Simulation summary

| crystal | symmetry | method | result |
|---|---|---|---|
| bismuth nickel oxide | R3c, no. 161 | DFT (PBEsol) | unit cell volume (hexagonal axes) 333.1 Å³; number of atoms in the cell 30 |
| indium sesquitelluride | P-3m1, no. 164 | HSE06+D3 | unit-cell volume 146.3 Å³; number of atoms in the cell 5; volume per atom 29.27 Å³ |
| BaBiLa | I4/mmm, no. 139 | MACE-MPA-0 (machine-learned potential) | cell volume V (Z = 4) 478.9 Å³ |
| fluorite-type Al2Cu | - | DFT (PBEsol) | conventional cell volume 187.4 Å³; number of atoms in the cell 12 |